Computed values

crystal; space group; case; method; remark; surface energy [J/m²]; measured
Bi16O7SF32; P1, triclinic; (1-11)-oriented surface; r²SCAN+rVV10; -; 0.5; -
In6ZrSc5; Immm, orthorhombic; (001)-oriented surface, terminated by Sc2In2 over ScZrIn2; DFT-r2SCAN; -; 1.1; -
PtP2O7; P21/c; (11-1) surface, ending in O over O (out of 3 O), O, P, PO2, O, 2 O (out of 3 O) and O; DFT-r2SCAN; -; 1.4; -
TlTaS3; Pnma; (001) surface, ending in S over Tl; DFT-r2SCAN; -; 0.2; -
Sn3NiBa; I4mm, tetragonal; (100)-oriented surface, terminated by Sn3NiBa over Sn3NiBa; DFT-r2SCAN; -; 0.6; -
Bi2InBa2F; P42/mcm, tetragonal; (100)-oriented surface; r²SCAN+rVV10; may be polar; 0.7; -
BiKO3; R-3c, rhombohedral; (01-12)-oriented surface; DFT-r2SCAN; may be polar; 0.6; -
Rh2Ge; Pnma, orthorhombic; (013)-oriented surface; DFT-r2SCAN; -; 1.8; -
Ga3In2AsSb4; Imm2, orthorhombic; (010)-oriented surface, film 8.8 angstroms in thickness; DFT (LDA); doubtful: it includes the strain energy of another functional's geometry; 0.6; -
wurtzite GaP; -; (21-30)-oriented surface, terminated by GaP over GaP; DFT-r2SCAN; -; 0.8; GaP (F-43m): surface energy = 0.94 J/m² ((110) face, fracture energy, fracture experiments)
ZnMn6GeN2; P4/mmm, tetragonal; (100)-oriented surface; DFT-r2SCAN; -; 1.1; -
LiTmW2O8; P2/c; (010) surface; DFT-r2SCAN; -; 0.6; -
CuAg2AsSe2S2; Pmn21, orthorhombic; (230)-oriented surface; r²SCAN+rVV10; -; 0.4; -
Cu2YGe2; I4/mmm, tetragonal; (116)-oriented surface; DFT-r2SCAN; -; 1.2; -
andalusite-type Al2GeO5; -; (101)-oriented surface, terminated by O over O and AlGe; DFT-r2SCAN; -; 1.2; -
Y2Se; R-3m, rhombohedral; (10-17)-oriented surface; DFT-r2SCAN; -; 0.9; -
RuHfLa2O6; P21/c, monoclinic; (10-1)-oriented surface; DFT-r2SCAN; -; 1.6; -
CaAg2C2O6; R-3, rhombohedral; (01-18)-oriented surface, terminated by O over AgO; DFT-r2SCAN; -; 0.3; -
GaSr6N5; P63/mcm, hexagonal; (10-12)-oriented surface, terminated by Sr over N; DFT-r2SCAN; -; 0.7; -
Ag2GeSeS2; Cc; (111) surface; DFT-r2SCAN; -; 0.3; -
Pt3CaP; I4mm, tetragonal; (100)-oriented surface, film 8.0 angstroms in thickness; PET-OMat-S (machine-learned potential); -; 1.1; -
BiHgBaNa; F-43m, cubic; (110)-oriented surface, film 11.3 angstroms in thickness; DFT-r2SCAN; -; 0.4; -
GaVHf; P4/nmm, tetragonal; (100)-oriented surface, film 5.5 angstroms in thickness; PET-MAD-S 1.6 (machine-learned potential); -; 2.5; -
MgNb2O6; Pbcn; (310) surface; DFT-r2SCAN; -; 1.2; -